Simulation summary

Compound & Space group & Case & Functional & Remark & Result \\
\hline
Hf0.91Al0.09O1.96 glass & - & - & r2SCAN with HSE06's shift & a learned potential made the glass & calculated Tauc gap 5.528 eV; refractive index at 633 nm 2.049 \\
AgZnPdF6 & C2/c & - & DFT-r2SCAN & - & volume 14.1 Å³ per atom \\
PtS & P42/mmc & (110) biaxial strain, ε_∥ = -2.4%, ε_⊥ = 0 & DFT-PBEsol & - & lowest optical phonon at the zone centre (negative if imaginary) 107.1 cm⁻¹ \\
SnSc2SbTe2 & P-4m2 & (001) slab & r2SCAN+rVV10 & - & work function 5.44 eV \\
Ni14CrGe & P4/mmm & - & DFT-r2SCAN & - & states at the Fermi level 1.06 per eV per atom \\
Ba2PtO4 & I4/mmm & - & DFT-r2SCAN & - & states at the Fermi level per eV per atom of its element (Ba 5d) 0.039; states at the Fermi level per eV per atom of its element (Pt 5d) 1.35; states at the Fermi level per eV per atom of its element (O 2p) 0.35 \\
InWRh2 & P4/mmm & - & DFT-r2SCAN & - & reflectance (450 nm) 53 %; reflectance (550 nm) 57 %; reflectance (633 nm) 61 %; reflectance (650 nm) 62 % \\
monoclinic HfO2 & P21/c & substitutional La on the Hf site next to substitutional Si on the Hf site & DFT-HSE06 & - & binding energy (positive if they attract) (La_Hf(0) + Si_Hf(0) → La_Hf–Si_Hf(0)) 1.31 eV; binding energy (positive if they attract) (La_Hf(-1) + Si_Hf(0) → La_Hf–Si_Hf(-1)) 0.81 eV \\
Pt2ZrS4Te2 & P3m1 & on the lattice of Hf2ZrS4Te2 & r2SCAN+rVV10 & - & lowest optical phonon at the zone centre (negative if imaginary) 10.34 cm⁻¹ \\
Al2InNAs2 & I-4m2 & - & SevenNet-0 (machine-learned potential) & - & shear modulus (Hill average) 13.95 GPa; Young's modulus (Hill average) 39.62 GPa; elastic constant C11 122.3 GPa; elastic constant C12 78.31 GPa; elastic constant C13 71.18 GPa; elastic constant C33 82.48 GPa \\
ZnHgCd2Te4 & P3m1 & sheared by +6.75% between the [0001] and [11-20] axes & Stillinger-Weber (force field) & - & lowest optical phonon at the zone centre (negative if imaginary) 31.39 cm⁻¹ \\
Fe5Mo & F-43m & - & DFT-r2SCAN & - & field gradient Vzz (Mo) 0.00 ×10²¹ V/m² \\